{"formula": "ordered Hf0.5Zr0.5O2", "sg": "Pc", "case": "W_Hf-Sr_Hf, an ordered alloy", "xc": "HSE06", "remark": "the host may rearrange around Sr_Hf–W_Hf(+3); shallow levels aren't counted", "highest stable charge state q_max [e]": 3}
{"formula": "monoclinic ZrO2", "case": "Sr_Zr-La_Zr", "xc": "HSE06", "remark": "the host may rearrange around La_Zr–Sr_Zr(0); shallow levels aren't counted", "highest stable charge state q_max [e]": 0}